NaAgZnS₂ (sodium silver zinc sulfide) (P3m1, No. 156) / PET-OMat-S (machine-learned potential) / conventional cell volume (5 atoms) 104.1 Å³
Ca₂AgTaO₆ (calcium silver tantalum oxide) (P2₁/m, No. 11) / r2SCAN / conventional cell volume 257.6 Å³ / number of formula units Z 2
β-MoB₂ (R-3m, No. 166) / PET-OMat-S (machine-learned potential) / conventional cell volume (hexagonal axes) 165.5 Å³ / number of formula units Z 6
ordered ZnTe₀.₅S₀.₂₅Se₀.₂₅ (Amm2, No. 38) / PET-OMat-S+D3(BJ) (machine-learned potential) / conventional cell volume 392.1 Å³ / number of atoms in the cell 16
Ca₂PtZn₃Ge₄ (calcium platinum zinc germanide) (P-4m2, No. 115) / r2SCAN / conventional cell volume 189.3 Å³ / number of atoms in the cell 10
ordered Ti₀.₅Zr₀.₅O₂ (Cmmm, No. 65) / PBE+U / conventional cell volume 144.1 Å³ / number of atoms in the cell 12
MoIrAl₃ intermetallic (Pm-3m, No. 221) / r2SCAN / conventional cell volume 224.8 Å³ / number of atoms in the cell 15 / volume per atom 14.99 Å³
C1 Mo4 P1 (I422, No. 97) / r2SCAN / conventional cell volume 155.7 Å³ / number of atoms in the cell 12
Ag1 Br3 I1 Na3 (Cm, No. 8) / PET-OMat-S (machine-learned potential) / conventional cell volume 590.4 Å³ / number of atoms in the cell 16
C2 Ge1 N4 (Pn-3m, No. 224) / MS0 / conventional cell volume 318.0 Å³ / number of formula units Z 2
ordered In₀.₇₅Al₀.₂₅N (Pm, No. 6) / GFN1-xTB (tight binding) / conventional cell volume 128.4 Å³ / number of atoms in the cell 8 / volume per atom 16.05 Å³
H12 Li3 Na1 O24 Si8 (P1, No. 1) / MACE-MPA-0 (machine-learned potential) / conventional cell volume 517.2 Å³ / number of formula units Z 1
Fe₄Co₃Sn intermetallic (R-3m, No. 166) / r2SCAN / conventional cell volume (hexagonal axes) 305.5 Å³ / number of atoms in the cell 24 / volume per atom 12.73 Å³
Cd1 S1 Se1 Zn1 (P3m1, No. 156) / r2SCAN / conventional cell volume 95.99 Å³ / number of formula units Z 1
Ga2 Ge1 N4 Zn1 (Pmn2₁, No. 31) / r2SCAN / conventional cell volume (16 atoms) 181.8 Å³
Zr₃Ti₂VNi₂ intermetallic (C2, No. 5) / SG4 / conventional cell volume (16 atoms) 261.2 Å³ / volume per atom 16.32 Å³
ordered MoS₁.₂₅Se₀.₇₅ (Pm, No. 6) / PBE+D3(BJ) / conventional cell volume 218.5 Å³ / number of atoms in the cell 12 / volume per atom 18.20 Å³
Zr5Ni2Pt (P-4m2) / r2SCAN / conventional cell volume 145.6 Å³ / number of formula units Z 1
CrVO₃ (chromium vanadium oxide) (R3c, No. 161) / r2SCAN+U / conventional cell volume (hexagonal axes) 297.6 Å³ / number of atoms in the cell 30
As1 In3 P2 (I-4m2, No. 119) / GFN1-xTB (tight binding) / conventional cell volume (Z = 2) 324.5 Å³ / volume per atom 27.04 Å³
ordered AlAs₀.₂₅P₀.₇₅ (I-42m, No. 121) / HSEsol / conventional cell volume (16 atoms) 332.5 Å³
RhB (rhodium boride) (I4₁md, No. 109) / HSE06 / conventional cell volume (Z = 4) 80.55 Å³
NbVN2 (P4/mmm) / PBE / conventional cell volume 40.20 Å³ / number of formula units Z 1 / volume per atom 10.05 Å³
β-quartz GeO2 (P6222) / PBE+D3 / conventional cell volume (9 atoms) 150.1 Å³ / volume per atom 16.67 Å³
Y₂NiO₄ (yttrium nickel oxide) (I4/mmm, No. 139) / HSE06 / conventional cell volume 166.2 Å³ / number of formula units Z 2
SrCuMn₂O₅ (strontium copper manganese oxide) (P2₁/c, No. 14) / r2SCAN+U / conventional cell volume 833.0 Å³ / number of formula units Z 8 / volume per atom 11.57 Å³
Al1 Cu2 In1 S3 Te1 (P1, No. 1) / r2SCAN / conventional cell volume 173.8 Å³ / number of formula units Z 1
B2 S1 Sc2 (R-3m, No. 166) / r2SCAN / conventional cell volume (hexagonal axes, Z = 3) 193.2 Å³
Ga2 In3 Rh8 Ti2 Zn1 (I4/mmm, No. 139) / r2SCAN / conventional cell volume (32 atoms) 476.4 Å³ / volume per atom 14.89 Å³
ZnGeClF3 (Pnma) / r2SCAN+D4 / conventional cell volume 407.3 Å³ / number of atoms in the cell 24 / volume per atom 16.97 Å³
RaSrSe₂ (radium strontium selenide) (R-3m, No. 166) / r2SCAN / conventional cell volume (hexagonal axes) 423.7 Å³ / number of atoms in the cell 12
Cs₄Cu₃F₈ (cesium copper fluoride) (I4/mmm, No. 139) / PBE / conventional cell volume (30 atoms) 728.7 Å³